Within DFT (r2SCAN), trigonal Ba<sub>24</sub>O<sub>72</sub>Pt<sub>3</sub>SiTi<sub>20</sub> (P3m1) is found to have a ρ of 6.29 g/cc, an energy above the convex hull of competing phases of 13 meV/atom and an atomisation energy per atom of 6.26 eV atom⁻¹. orthorhombic HfO<sub>5</sub>Y<sub>2</sub> (Cmcm) was studied in DFT (r2SCAN), where its ρ equals 5.84 g/cc, its energy above the convex hull of competing phases equals 50 meV/atom and its atomisation energy per atom equals 7.43 eV atom⁻¹. Within r²SCAN+rVV10, Au3NbTe4 (P-3m1) is found to have a ρ of 10.10 g/cc, an energy above the convex hull of competing phases of 289 meV/atom, an atomisation energy per atom of 3.49 eV atom⁻¹ and a total DOS at the Fermi energy of 0.53 per eV per atom. Within DFT (r2SCAN), triclinic AgAu<sub>6</sub>O<sub>14</sub>Sc<sub>7</sub> (P-1) is found to have a ρ of 7.86 g/cc, an energy above the convex hull of competing phases of 11 meV/atom and an atomisation energy per atom of 5.69 eV atom⁻¹. Within DFT (r2SCAN), Lu2ScTcC4 (Immm) is found to have a ρ of 8.98 g/cc, an atomisation energy per atom of 6.67 eV atom⁻¹ and a total DOS at the Fermi energy of 0.21 per eV per atom. anti-rutile dititanium nitride was studied in DFT (PBEsol), where its ρ equals 5.049 g/cc, its average nearest-neighbour interatomic distance equals 2.058 Å, its lattice parameter a equals 4.903 Å, its c lattice constant equals 3.003 Å and its ⟨d<sub>NN</sub>⟩ (Ti site, 3-fold coordination) equals 2.058 Å. When Ti2N (P42/mnm) is measured, the density is 4.913 g/cm³ (X-ray density) and a = 4.945, c = 3.034 Å (rutile). monoclinic Cs<sub>2</sub>Cu<sub>2</sub>S<sub>2</sub>Se<sub>2</sub>Sn (C2/m) was studied in r²SCAN+rVV10, where its ρ equals 5.06 g/cc, its energy above the convex hull of competing phases equals 18 meV/atom and its atomisation energy per atom equals 3.58 eV atom⁻¹. hexagonal As<sub>3</sub>Cr<sub>3</sub>La (P6<sub>3</sub>/mmc) was studied in r²SCAN+rVV10, where its ρ equals 5.83 g/cc, its energy above the convex hull of competing phases equals 184 meV/atom, its atomisation energy per atom equals 4.10 eV atom⁻¹ and its total DOS at the Fermi energy equals 0.41 per eV per atom. BeCdGeTe4 (I-4) was studied in hybrid DFT (HSE06), where its ρ equals 5.472 g/cc, its average nearest-neighbour interatomic distance equals 2.534 Å, its lattice parameter a equals 6.114 Å, its c lattice constant equals 11.44 Å and its ⟨d<sub>NN</sub>⟩ (Cd site, 4-fold coordination) equals 2.840 Å. orthorhombic CdHgTe<sub>2</sub> (Cmmm) was studied in r²SCAN+rVV10, where its ρ equals 6.45 g/cc, its energy above the convex hull of competing phases equals 62 meV/atom and its atomisation energy per atom equals 2.05 eV atom⁻¹. Within DFT (r2SCAN), amorphous Co65Nb20Hf10Si5 (remark: a learned potential made the glass) is found to have a mass density of 9.60 g/cc. Within DFT (r2SCAN), cubic Cl<sub>2</sub>InTl (P2<sub>1</sub>3) is found to have a ρ of 5.64 g/cc, an energy above the convex hull of competing phases of 45 meV/atom and an atomisation energy per atom of 2.82 eV atom⁻¹.